Calculated properties

We ran r2SCAN+rVV10 on MgWO<sub>4</sub> (C2/c, #15) and found that its average net Bader charge per Mg atom is 1.78 e, its average net Bader charge per W atom is 3.06 e and its average net Bader charge per O atom is -1.21 e.
We ran r2SCAN+rVV10 on TlCuPuSe<sub>3</sub> (Cmcm, #63) and found that its average net Bader charge per Tl atom is 0.62 e, its average net Bader charge per Cu atom is 0.35 e, its average net Bader charge per Pu atom is 1.76 e and its average net Bader charge per Se atom is -0.91 e.
When NaAcBe<sub>2</sub>H<sub>8</sub> (P-3, #147) is calculated with r²SCAN, the average net Bader charge per Na atom is 0.87 e, the average net Bader charge per Ac atom is 2.13 e, the average net Bader charge per Be atom is 1.62 e and the average net Bader charge per H atom is -0.78 e.
When RbTe<sub>6</sub> (C2/c, #15) is calculated with r2SCAN+rVV10, the average net Bader charge per Rb atom is 0.78 e and the average net Bader charge per Te atom is -0.13 e.
We ran r²SCAN on Ra<sub>2</sub>PoO<sub>4</sub> (I4/mmm, #139) and found that its average net Bader charge per Ra atom is 1.59 e, its average net Bader charge per Po atom is 2.31 e and its average net Bader charge per O atom is -1.37 e.
When Mo<sub>2</sub>AlB<sub>2</sub> (P4/mbm, #127) is calculated with r²SCAN, the average net Bader charge per Mo atom is 0.22 e, the average net Bader charge per Al atom is 2.13 e and the average net Bader charge per B atom is -1.29 e.
We ran r2SCAN+rVV10 on K<sub>2</sub>CaCdBi<sub>2</sub> (Ibam, #72) and found that its average net Bader charge per K atom is 0.75 e, its average net Bader charge per Ca atom is 1.33 e, its average net Bader charge per Cd atom is 0.14 e and its average net Bader charge per Bi atom is -1.49 e.
When KBC<sub>4</sub>N<sub>4</sub> (I4<sub>1</sub>/a, #88) is calculated with r²SCAN, the average net Bader charge per K atom is 0.91 e, the average net Bader charge per B atom is 2.13 e, the average net Bader charge per C atom is 0.59 e and the average net Bader charge per N atom is -1.35 e.
When CaLa8Rh4 (C2/m) is calculated with r²SCAN, the average net Bader charge per Ca atom is 0.16 e, the average net Bader charge per La atom is 0.95 e and the average net Bader charge per Rh atom is -1.94 e.
When C<sub>17</sub>H<sub>18</sub>FeO (P1, #1) is calculated with r2SCAN+rVV10, the average net Bader charge per Fe atom is 0.83 e, the average net Bader charge per H atom is 0.06 e, the average net Bader charge per C atom is -0.04 e and the average net Bader charge per O atom is -1.22 e.
We ran r2SCAN+rVV10 on Ru(CO)<sub>6</sub>(BF<sub>4</sub>)<sub>2</sub> (I4/m, #87) and found that its average net Bader charge per Ru atom is 1.17 e, its average net Bader charge per B atom is 2.52 e, its average net Bader charge per C atom is 1.22 e, its average net Bader charge per O atom is -1.10 e and its average net Bader charge per F atom is -0.86 e.
We ran r2SCAN+rVV10 on C15H20O3 (Cc) and found that its average net Bader charge per C atom is 0.20 e, its average net Bader charge per H atom is 0.03 e and its average net Bader charge per O atom is -1.15 e.
We ran r²SCAN on CeCuOTe (P2<sub>1</sub>/m, #11) and found that its average net Bader charge per Ce atom is 1.99 e, its average net Bader charge per Cu atom is 0.22 e, its average net Bader charge per O atom is -1.34 e and its average net Bader charge per Te atom is -0.87 e.
We ran r²SCAN on Ti<sub>3</sub>Se (P4<sub>2</sub>/n, #86) and found that its average net Bader charge per Ti atom is 0.60 e and its average net Bader charge per Se atom is -1.81 e.
When C<sub>10</sub>H<sub>6</sub>N<sub>6</sub>O<sub>3</sub> (P-1, #2) is calculated with r2SCAN+rVV10, the average net Bader charge per C atom is 0.30 e, the average net Bader charge per H atom is 0.14 e, the average net Bader charge per O atom is -0.72 e and the average net Bader charge per N atom is -0.28 e.
When MnAlF<sub>5</sub> (C2/c, #15) is calculated with r2SCAN+U, the average net Bader charge per Mn atom is 1.69 e, the average net Bader charge per Al atom is 2.65 e and the average net Bader charge per F atom is -0.87 e.
We ran r²SCAN on Sc<sub>2</sub>PtAu (Fm-3m, #225) and found that its average net Bader charge per Sc atom is 1.68 e, its average net Bader charge per Pt atom is -1.85 e and its average net Bader charge per Au atom is -1.50 e.
When Zr<sub>6</sub>AuAl (P4/mmm, #123) is calculated with r²SCAN, the average net Bader charge per Zr atom is 0.59 e, the average net Bader charge per Au atom is -2.27 e and the average net Bader charge per Al atom is -1.30 e.
When CaMg<sub>11</sub>Rh (C2/m, #12) is calculated with r²SCAN, the average net Bader charge per Ca atom is 1.34 e, the average net Bader charge per Mg atom is 0.82 e and the average net Bader charge per Rh atom is -6.71 e.
We ran r2SCAN+rVV10 on CaAu<sub>2</sub>SnSe<sub>4</sub> (I222, #23) and found that its average net Bader charge per Ca atom is 1.54 e, its average net Bader charge per Au atom is -0.05 e, its average net Bader charge per Sn atom is 1.23 e and its average net Bader charge per Se atom is -0.67 e.
We ran r2SCAN+rVV10 on KYMgCl<sub>6</sub> (P-31c, #163) and found that its average net Bader charge per K atom is 0.88 e, its average net Bader charge per Y atom is 2.19 e, its average net Bader charge per Mg atom is 1.74 e and its average net Bader charge per Cl atom is -0.80 e.
When AcRh<sub>2</sub>Al<sub>5</sub> (Immm, #71) is calculated with r²SCAN, the average net Bader charge per Ac atom is 1.63 e, the average net Bader charge per Rh atom is -4.00 e and the average net Bader charge per Al atom is 1.27 e.
When TiPdZn<sub>6</sub> (Amm2, #38) is calculated with r²SCAN, the average net Bader charge per Ti atom is 1.20 e, the average net Bader charge per Pd atom is -0.55 e and the average net Bader charge per Zn atom is -0.11 e.
When TlSn(SO<sub>4</sub>)<sub>2</sub> (R-3, #148) is calculated with r²SCAN, the average net Bader charge per Tl atom is 0.89 e, the average net Bader charge per Sn atom is 2.16 e, the average net Bader charge per S atom is 4.05 e and the average net Bader charge per O atom is -1.39 e.